## BiBaCs (Pnma, no. 62)
r2SCAN+rVV10 results
magnetic moment: 0.00 μB/formula unit

## Pd5Co (Cmmm, no. 65)
DFT (r2SCAN) results
net magnetic moment: 3.98 μB/formula unit

## CuYBaS3 (Cmcm, no. 63)
r2SCAN+rVV10 results
total spin moment: 0.00 μB/formula unit

## Y4Nb3O12(AsO4) (P-4)
r2SCAN+rVV10 results
total magnetic moment per formula unit: 0.00 μB

## Ta2W4GeB (Pmmm)
DFT (r2SCAN) results
net magnetic moment per formula unit: 0.00 μB

## In2PtSe5 (I-4m2, no. 119)
r2SCAN+rVV10 results
total spin moment: 0.00 μB per formula unit

## FeMg4STe4 (I-4, no. 82)
hybrid DFT (HSE06) results
remark: another spin order may be lower
net moment: 4.0 μB per formula unit

## CaAu2ThO4 (C2/m)
hybrid DFT (HSE06) results
net magnetic moment per formula unit: 0.00 μB

## AuCo2MnN (P4/mmm, no. 123)
DFT-LDA results
net moment: 4.42 μB/formula unit

## aluminum sulfide (R-3c, no. 167)
HSE06+D3 results
total magnetic moment per formula unit: 0.00 μB

## In7ScAg16B8S32 (I-4, no. 82)
hybrid DFT (HSE06) results
magnetic moment per formula unit: 0.00 μB

## CaNiC2 (Amm2)
DFT (r2SCAN) results
net moment: 0.00 μB per formula unit